When a (110)-oriented surface of orthorhombic palladium indium antimonide (Pd4InSb) (No. 62) is calculated with r2SCAN meta-GGA, the surface energy σ is 1.02 J m-2.
We ran r2SCAN meta-GGA on a (201)-oriented surface of orthorhombic titanium boride (TiB) (No. 62) and found that its surface energy σ is 3.28 J m-2.